Computed values

Sc2Ni2Zn3 [C2/m, no. 12]; r2SCAN meta-GGA; calculated energy band gap: 0.00 eV
Nb2Te3S [P3m1]; r2SCAN+rVV10; calculated energy band gap: 0.00 eV
Al6N3PAs2 [P31m, no. 157]; r2SCAN meta-GGA; calculated energy band gap: 0.00 eV
K2SeO3 [P-3m1, no. 164]; HSE06 hybrid DFT; calculated energy band gap: 5.73 eV
zinc-blende aluminum monophosphide, r²SCAN-relaxed geometry; G₀W₀@PBE; calculated energy band gap: 2.46 eV; vs lab value: band gap 2.45 eV (300 K)
Sc4Mg3Hf [P4/mmm, no. 123]; r2SCAN meta-GGA; calculated energy band gap: 0.00 eV
Eu4As2O [I4/mmm]; HSE06 hybrid DFT; calculated energy band gap: 0.00 eV
rubidium azide (RbN3) [P4/mmm, no. 123]; r2SCAN meta-GGA; calculated energy band gap: 4.24 eV
normal spinel magnesium aluminium oxide; r2SCAN+rVV10; calculated energy band gap: 6.18 eV
Li4TiS4 [I-42m, no. 121]; DD-RSH-CAM; calculated energy band gap: 4.76 eV
YNiNpO6 [P-31c, no. 163]; r2SCAN+U; calculated energy band gap: 0.90 eV
MnP-type molybdenum monoarsenide; r2SCAN+rVV10; calculated energy band gap: 0.00 eV
Ba5OS4 [R-3m]; HSE06 hybrid DFT; calculated energy band gap: 3.11 eV
WV3C2N2 [P-6m2, no. 187]; DFT (PBEsol); calculated energy band gap: 0.00 eV
In2Ga4AsP3BiSb [C2, no. 5]; MS0; calculated energy band gap: 0.00 eV
BeAl2S4 [I-4, no. 82]; HSE06 hybrid DFT; calculated energy band gap: 3.93 eV
SrNi5Sn3 [Cmcm, no. 63]; HSE06 hybrid DFT; calculated energy band gap: 0.00 eV
CsTlCu2Br3Cl [P1], -2.4% biaxial strain in the (001) plane; DD-RSH-CAM+SOC; calculated energy band gap: 4.88 eV
CaRu2Zn3 [P6/mmm, no. 191]; r2SCAN meta-GGA; calculated energy band gap: 0.00 eV
Ba2SrZr2O7 [I4/mmm, no. 139]; r2SCAN meta-GGA; calculated energy band gap: 3.81 eV
Tl3SO4F [P-43m, no. 215], keeping the Cs3SO4F lattice; HSE06 hybrid DFT; calculated energy band gap: 3.44 eV
α-GeTe [R3m], +1.5% shear strain between [1-100] and [11-20]; HSE06 hybrid DFT; calculated energy band gap: 0.61 eV; vs lab value: unstrained GeTe (R3m): optical gap 0.5 eV
Gd3NbO7 [Pc]; r2SCAN meta-GGA; calculated energy band gap: 3.25 eV
Ga2TeS [P-3m1, no. 164], strained +2.25% in shear between [1-100] and [0001]; HSE06+D3; calculated energy band gap: 1.51 eV
Ta2TiB6 [P6/mmm, no. 191]; rev-vdW-DF2; calculated energy band gap: 0.00 eV
CsCe2Cl6 [P-31m, no. 162]; HSE06 hybrid DFT; calculated energy band gap: 0.77 eV
SrCaBr4 [P2/m, no. 10]; HSE06 hybrid DFT; calculated energy band gap: 5.56 eV
Rb2MnSnS4 [I-42m]; HSE06 hybrid DFT; calculated energy band gap: 3.06 eV
Ce2AgBr8 [C2/m, no. 12]; HSE06 hybrid DFT; calculated energy band gap: 0.59 eV
BiZnCrO5 [P2_1/c, no. 14]; HSE06 hybrid DFT; calculated energy band gap: 1.98 eV
K8Hg3CdTe4 [Pm-3m, no. 221]; G0W0 with spin-orbit coupling; calculated energy band gap: 2.09 eV
AgTeO2F [P2_1/m, no. 11]; HSE06 hybrid DFT; calculated energy band gap: 3.07 eV